Computed values

With r2SCAN+rVV10, we obtain for rhombohedral Sr2MgPt (R3m, no. 160) a shortest Mg–Pt bond length of 2.61 Å, a shortest Sr–Pt bond length of 3.32 Å and a shortest Sr–Mg bond length of 3.34 Å. Calculations on KPF6 (R-3) with r2SCAN yield an E(VB) − E(VB−1) of 0.12 eV.